Calculated properties

derived from AMSET without the carriers' screening of phonons (r2SCAN's bands fitted to HSE06's, with spin-orbit coupling), and from the phonons' Boltzmann equation (r2SCAN+rVV10) run on cubic Au3TaTe4 (gold tantalum telluride) (P-43m), temperature: 300 finished: figure of merit zT at 600 K and optimal hole doping, with κl scaled from its 300 K value = 1.03
derived from AMSET without the carriers' screening of phonons (r2SCAN's bands fitted to HSE06's, with spin-orbit coupling), and from the phonons' Boltzmann equation (r2SCAN+rVV10) run on tetragonal RbNaTe (rubidium sodium telluride) (P4/nmm) finished: figure of merit zT at 600 K and optimal hole doping, with κl scaled from its 300 K value = 0.083